DFT results

formula; space group; case; method; remark; result
rhombohedral ordered Mg0.5Zn0.5Te; #160; p-type transport; HSE06 with spin–orbit coupling; -; "(PF/τ)_max (300 K) 6.6 ×10¹⁰ W/(m K² s); (PF/τ)_max (600 K) 19 ×10¹⁰ W/(m K² s); (PF/τ)_max (900 K) 32 ×10¹⁰ W/(m K² s)"
tetragonal Ba3In2O5Te; #123; mobile electrons; r2SCAN with spin–orbit coupling; The undoped crystal's own electrons and holes change the coefficient by 10 μV/K or more up to 10¹⁹ per cm³ at 300 K, up to 10¹⁹ at 600 K and up to 10¹⁹ at 900 K, and the second set's often at heavier doping and lower temperature too. Those values hang on the gap, and on giving electrons and holes the same relaxation time. r2SCAN usually makes a gap too narrow. HSE06 gives these bands a gap of 0.42 eV; "(PF/τ)_max (300 K) 1.7 ×10¹⁰ W/(m K² s); (PF/τ)_max (600 K) 4.6 ×10¹⁰ W/(m K² s); (PF/τ)_max (900 K) 8.2 ×10¹⁰ W/(m K² s)"
tetragonal CuZn2InSe4; #121; p-type transport; r2SCAN with spin–orbit coupling; The undoped crystal's own electrons and holes change the coefficient by 10 μV/K or more up to 10¹⁸ per cm³ at 600 K and up to 10¹⁹ at 900 K, and the second set's often at heavier doping and lower temperature too. Those values, of which some even have their sign reversed, hang on the gap, and on giving electrons and holes the same relaxation time. r2SCAN usually makes a gap too narrow. HSE06 gives these bands a gap of 1.37 eV; "(PF/τ)_max (300 K) 15 ×10¹⁰ W/(m K² s); (PF/τ)_max (600 K) 42 ×10¹⁰ W/(m K² s); (PF/τ)_max (900 K) 60 ×10¹⁰ W/(m K² s)"
hexagonal ZnO (zinc monoxide); #186; mobile electrons; r2SCAN with spin–orbit coupling; -; "(PF/τ)_max (300 K) 1.7 ×10¹⁰ W/(m K² s); (PF/τ)_max (600 K) 4.8 ×10¹⁰ W/(m K² s)"
AgPt2Se3; P-3m1; electrons; HSE06 with spin–orbit coupling; -; "(PF/τ)_max (300 K) 21 ×10¹⁰ W/(m K² s); (PF/τ)_max (600 K) 61 ×10¹⁰ W/(m K² s); (PF/τ)_max (900 K) 97 ×10¹⁰ W/(m K² s)"
calcium ferrite-type strontium scandate; -; mobile electrons; r2SCAN with spin–orbit coupling; -; "(PF/τ)_max (300 K) 4.6 ×10¹⁰ W/(m K² s); (PF/τ)_max (600 K) 13 ×10¹⁰ W/(m K² s); (PF/τ)_max (900 K) 22 ×10¹⁰ W/(m K² s)"
InGa2N3; Cc; electrons; r2SCAN with spin–orbit coupling; -; "(PF/τ)_max (300 K) 1.3 ×10¹⁰ W/(m K² s); (PF/τ)_max (600 K) 3.7 ×10¹⁰ W/(m K² s); (PF/τ)_max (900 K) 6.7 ×10¹⁰ W/(m K² s)"
tetragonal CoAsO4; #109; p-type transport; r2SCAN+U with spin–orbit coupling; -; "(PF/τ)_max (300 K) 15 ×10¹⁰ W/(m K² s); (PF/τ)_max (600 K) 29 ×10¹⁰ W/(m K² s); (PF/τ)_max (900 K) 32 ×10¹⁰ W/(m K² s)"
triclinic Bi6Ti3TeO18; #1; p-type transport; HSE06 with spin–orbit coupling; -; "(PF/τ)_max (300 K) 9.9 ×10¹⁰ W/(m K² s); (PF/τ)_max (600 K) 14 ×10¹⁰ W/(m K² s); (PF/τ)_max (900 K) 16 ×10¹⁰ W/(m K² s)"
trigonal ordered CdSe0.5S0.5; #156; p-type transport; HSE06 with spin–orbit coupling; -; "(PF/τ)_max (300 K) 5.3 ×10¹⁰ W/(m K² s); (PF/τ)_max (600 K) 17 ×10¹⁰ W/(m K² s); (PF/τ)_max (900 K) 33 ×10¹⁰ W/(m K² s)"
triclinic FeSi4P4; #1; mobile electrons; HSE06 with spin–orbit coupling; -; "(PF/τ)_max (300 K) 9.3 ×10¹⁰ W/(m K² s); (PF/τ)_max (600 K) 25 ×10¹⁰ W/(m K² s); (PF/τ)_max (900 K) 45 ×10¹⁰ W/(m K² s)"
tetragonal ordered Ba0.5Sr0.5Te2; #125; mobile electrons; r2SCAN with spin–orbit coupling; The undoped crystal's own electrons and holes change the coefficient by 10 μV/K or more up to 10¹⁸ per cm³ at 600 K and up to 10¹⁹ at 900 K, and the second set's often at heavier doping and lower temperature too. Those values hang on the gap, and on giving electrons and holes the same relaxation time. r2SCAN usually makes a gap too narrow. HSE06 gives these bands a gap of 0.94 eV; "(PF/τ)_max (300 K) 36 ×10¹⁰ W/(m K² s); (PF/τ)_max (600 K) 94 ×10¹⁰ W/(m K² s); (PF/τ)_max (900 K) 130 ×10¹⁰ W/(m K² s)"
monoclinic BaZr2F10; #15; mobile electrons; r2SCAN with spin–orbit coupling; -; "(PF/τ)_max (300 K) 7.3 ×10¹⁰ W/(m K² s); (PF/τ)_max (600 K) 12 ×10¹⁰ W/(m K² s); (PF/τ)_max (900 K) 13 ×10¹⁰ W/(m K² s)"
orthorhombic CsSCN (caesium thiocyanate); #62; mobile electrons; r2SCAN with spin–orbit coupling; -; "(PF/τ)_max (300 K) 16 ×10¹⁰ W/(m K² s); (PF/τ)_max (600 K) 31 ×10¹⁰ W/(m K² s); (PF/τ)_max (900 K) 42 ×10¹⁰ W/(m K² s)"
tetragonal BaCu2Se2; #139; p-type transport; HSE06 with spin–orbit coupling; -; "(PF/τ)_max (300 K) 8.3 ×10¹⁰ W/(m K² s); (PF/τ)_max (600 K) 30 ×10¹⁰ W/(m K² s); (PF/τ)_max (900 K) 55 ×10¹⁰ W/(m K² s)"
tetragonal Ba2TiSe2S2; #139; p-type transport; HSE06 with spin–orbit coupling; -; (S²σ/τ)_max at T = 300 K subject to abs(S) ≥ 100 μV/K 4.4 ×10¹⁰ W/(m K² s)
CuAu-ordered copper aluminum selenide; -; p-type transport; HSE06 with spin–orbit coupling; -; "(PF/τ)_max (300 K) 9.7 ×10¹⁰ W/(m K² s); (PF/τ)_max (600 K) 30 ×10¹⁰ W/(m K² s); (PF/τ)_max (900 K) 56 ×10¹⁰ W/(m K² s)"
orthorhombic Sr3As4; #43; p-type transport; r2SCAN with spin–orbit coupling; The undoped crystal's own electrons and holes change the coefficient by 10 μV/K or more up to 10¹⁸ per cm³ at 600 K and up to 10¹⁹ at 900 K, and the second set's often at heavier doping and lower temperature too. Those values, of which some even have their sign reversed, hang on the gap, and on giving electrons and holes the same relaxation time. r2SCAN usually makes a gap too narrow. HSE06 gives these bands a gap of 1.12 eV; "(PF/τ)_max (300 K) 11 ×10¹⁰ W/(m K² s); (PF/τ)_max (600 K) 18 ×10¹⁰ W/(m K² s); (PF/τ)_max (900 K) 25 ×10¹⁰ W/(m K² s)"
γ′-gallium monoselenide; -; mobile electrons; HSE06 with spin–orbit coupling; -; (S²σ/τ)_max at T = 300 K subject to abs(S) ≥ 100 μV/K 1.9 ×10¹⁰ W/(m K² s)
trigonal BaSr2S3; #164; p-type transport; r2SCAN with spin–orbit coupling; -; (S²σ/τ)_max at T = 300 K subject to abs(S) ≥ 100 μV/K 12 ×10¹⁰ W/(m K² s)
monoclinic TiS3 (titanium trisulphide); #11; p-type transport; r2SCAN with spin–orbit coupling; The undoped crystal's own electrons and holes change the coefficient by 10 μV/K or more up to 10¹⁹ per cm³ at 600 K and up to 10¹⁹ at 900 K, and the second set's often at heavier doping and lower temperature too. Those values hang on the gap, and on giving electrons and holes the same relaxation time. r2SCAN usually makes a gap too narrow. HSE06 gives these bands a gap of 1.08 eV; "(S²σ/τ)_max at T = 300 K subject to abs(S) ≥ 100 μV/K 7.2 ×10¹⁰ W/(m K² s); (S²σ/τ)_max at T = 600 K subject to abs(S) ≥ 100 μV/K 23 ×10¹⁰ W/(m K² s)"
Cd2Sn2Sb3P; C2; electrons; HSE06 with spin–orbit coupling; -; "(S²σ/τ)_max at T = 300 K subject to abs(S) ≥ 100 μV/K 0.65 ×10¹⁰ W/(m K² s); (S²σ/τ)_max at T = 600 K subject to abs(S) ≥ 100 μV/K 1.9 ×10¹⁰ W/(m K² s)"
CsMgI3; P63/mmc; holes; HSE06 with spin–orbit coupling; -; "(PF/τ)_max (300 K) 12 ×10¹⁰ W/(m K² s); (PF/τ)_max (600 K) 30 ×10¹⁰ W/(m K² s); (PF/τ)_max (900 K) 38 ×10¹⁰ W/(m K² s)"
triclinic ZnC8O4F4·4H2O; #2; p-type transport; r2SCAN with spin–orbit coupling; The holes are so heavy that they may hop rather than move in bands, which the calculation assumes; "(PF/τ)_max (300 K) 3.7 ×10¹⁰ W/(m K² s); (PF/τ)_max (600 K) 3.0 ×10¹⁰ W/(m K² s); (PF/τ)_max (900 K) 2.9 ×10¹⁰ W/(m K² s)"
monoclinic ordered AgGaSe0.5S1.5; #5; p-type transport; HSE06 with spin–orbit coupling; -; (S²σ/τ)_max at T = 300 K subject to abs(S) ≥ 100 μV/K 12 ×10¹⁰ W/(m K² s)
Cu2Al2SeS3; C2; electrons; r2SCAN with spin–orbit coupling; -; "(PF/τ)_max (300 K) 5.5 ×10¹⁰ W/(m K² s); (PF/τ)_max (600 K) 20 ×10¹⁰ W/(m K² s); (PF/τ)_max (900 K) 39 ×10¹⁰ W/(m K² s)"
Ba2AuInO4; P4/mmm; holes; r2SCAN with spin–orbit coupling; -; "(PF/τ)_max (300 K) 16 ×10¹⁰ W/(m K² s); (PF/τ)_max (600 K) 27 ×10¹⁰ W/(m K² s); (PF/τ)_max (900 K) 30 ×10¹⁰ W/(m K² s)"
YZnPO; R-3m; holes; r2SCAN with spin–orbit coupling; -; "(PF/τ)_max (300 K) 10 ×10¹⁰ W/(m K² s); (PF/τ)_max (600 K) 22 ×10¹⁰ W/(m K² s); (PF/τ)_max (900 K) 32 ×10¹⁰ W/(m K² s)"
ZnHfF6; Fm-3m; electrons; r2SCAN with spin–orbit coupling; -; "(PF/τ)_max (300 K) 3.2 ×10¹⁰ W/(m K² s); (PF/τ)_max (600 K) 8.9 ×10¹⁰ W/(m K² s); (PF/τ)_max (900 K) 15 ×10¹⁰ W/(m K² s)"
GeAs2; Pbam; electrons; r2SCAN with spin–orbit coupling; The undoped crystal's own electrons and holes change the coefficient by 10 μV/K or more up to 10¹⁸ per cm³ at 900 K, and the second set's often at heavier doping and lower temperature too. Those values hang on the gap, and on giving electrons and holes the same relaxation time. r2SCAN usually makes a gap too narrow. HSE06 gives these bands a gap of 1.24 eV; (S²σ/τ)_max at T = 300 K subject to abs(S) ≥ 100 μV/K 12 ×10¹⁰ W/(m K² s)
rhombohedral SrTa2O3(PO4)2; #166; p-type transport; r2SCAN with spin–orbit coupling; -; "(PF/τ)_max (300 K) 25 ×10¹⁰ W/(m K² s); (PF/τ)_max (600 K) 26 ×10¹⁰ W/(m K² s); (PF/τ)_max (900 K) 28 ×10¹⁰ W/(m K² s)"
AgIn3P2Se2; P-4m2; holes; r2SCAN with spin–orbit coupling; The undoped crystal's own electrons and holes change the coefficient by 10 μV/K or more up to 10¹⁸ per cm³ at 600 K and up to 10¹⁹ at 900 K, and the second set's often at heavier doping and lower temperature too. Those values, of which some even have their sign reversed, hang on the gap, and on giving electrons and holes the same relaxation time. r2SCAN usually makes a gap too narrow. HSE06 gives these bands a gap of 0.92 eV; (S²σ/τ)_max at T = 300 K subject to abs(S) ≥ 100 μV/K 14 ×10¹⁰ W/(m K² s)